DFT results

Within r2SCAN+rVV10, BaErAgSe3 (space group Cmcm) is found to have a first moment of the normalized silver partial phonon density of states of 94 cm-1, a first moment of the normalized barium partial phonon density of states of 81 cm-1, a first moment of the normalized erbium partial phonon density of states of 94 cm-1 and a first moment of the normalized selenium partial phonon density of states of 137 cm-1.